- Mo2Si (space group P4/nmm, #129): LDA unit cell volume 87.18 Å³, number of formula units Z 2
- stannous bromide (SnBr2) (space group P-3m1, #164): LDA unit-cell volume 94.12 Å³, number of formula units Z 1, volume per atom 31.37 Å³
- Ga4AsSb3 (space group Amm2): PET-OMAD-S (machine-learned potential) volume of the unit cell 432.0 Å³, number of atoms in the cell 16
- SrAlSiH (space group P3m1, #156): PBEsol cell volume (Z = 1) 73.41 Å³
- Ag2CuCoF6 (space group P21/c): r2SCAN+U volume of the unit cell (Z = 2) 248.2 Å³, volume per atom 12.41 Å³
- NbAl (space group P-6m2, #187): PBE conventional cell volume (2 atoms) 34.72 Å³
- Zr3GeSn2 (space group P3m1): HSE06 conventional cell volume 152.1 Å³, number of atoms in the cell 6
- AlGe8 (space group C2/m, #12): r2SCAN cell volume (Z = 4) 819.0 Å³
- Rb5NaP2 (space group P-6m2): LAK conventional cell volume 293.6 Å³, number of formula units Z 1
- NiAl2GeO6 (space group R3): r2SCAN+U cell volume V (hexagonal axes) 270.3 Å³, number of formula units Z 3
- CoCuSi4 (space group R-3m, #166): PET-MAD-S 1.6 (machine-learned potential) unit-cell volume (hexagonal axes) 242.7 Å³, number of atoms in the cell 18
- CaNbO4 (space group P21/c): HSEsol unit-cell volume (24 atoms) 286.1 Å³
- BaCaSb (space group I4/mmm, #139): PBEsol cell volume (Z = 4) 433.6 Å³, volume per atom 36.14 Å³
- Mg4S2SeTe (space group Cmmm, #65): PET-OMat-S (machine-learned potential) volume of the unit cell 334.9 Å³, number of formula units Z 2, volume per atom 20.93 Å³
- lithium zinc phosphide (LiZnP) (space group F-43m, #216): PET-MAD-S 1.6+D3(BJ) (machine-learned potential) volume of the conventional unit cell 181.5 Å³, number of formula units Z 4
- Zr2Zn (space group P63/mmc): HSE06 volume of the conventional unit cell (6 atoms) 121.1 Å³
- Ca2CdZnSe4 (space group I-42m, #121): vdW-DF2 volume of the conventional unit cell (16 atoms) 526.0 Å³
- Cd4SeS3 (space group P-43m, #215): r2SCAN volume of the unit cell 210.3 Å³, number of formula units Z 1
- PbMg4S5 (space group I4/mmm, #139): PBEsol volume of the conventional unit cell 389.3 Å³, number of formula units Z 2, volume per atom 19.46 Å³
- LuYO3 (space group P3m1): SCAN conventional cell volume 65.21 Å³, number of formula units Z 1
- Sc4SnN2S (space group P-6m2, #187): PBEsol unit cell volume (8 atoms) 122.0 Å³, volume per atom 15.25 Å³
- CdZnSSe (space group P3m1): r2SCAN+D3(BJ) volume of the unit cell 93.90 Å³, number of atoms in the cell 4, volume per atom 23.48 Å³
- ordered Cd0.75Hg0.25Se (space group Pm-3m, #221): SevenNet-0 (machine-learned potential) conventional cell volume 193.2 Å³, number of atoms in the cell 8
- LaYCo2O6 (space group Cm): r2SCAN+U cell volume 213.0 Å³, number of atoms in the cell 20
- IrRhPt6 (space group P-6m2, #187): SevenNet-0 (machine-learned potential) unit cell volume (Z = 1) 123.2 Å³
- SrCaZn (space group P4/nmm, #129): r2SCAN+rVV10 conventional cell volume (Z = 2) 198.6 Å³
- Ga5AlN6 (space group Cm): PET-OMAD-S (machine-learned potential) cell volume (Z = 2) 269.5 Å³
- RhAg2Zn4 (space group I4/mmm, #139): PBEsol volume of the unit cell (14 atoms) 219.7 Å³
- spinel ZFO: BEEF-vdW unit cell volume (Z = 8) 624.4 Å³
- Hf3Sb2 (space group R-3m, #166): PBEsol cell volume V (hexagonal axes) 697.8 Å³, number of formula units Z 6
- Ti3Ru5 (space group Im-3m, #229): PBEsol volume of the conventional unit cell 224.3 Å³, number of atoms in the cell 16
- SbTe2F6 (space group P-1, #2): HSE06+D3 conventional cell volume (Z = 2) 337.1 Å³, volume per atom 18.73 Å³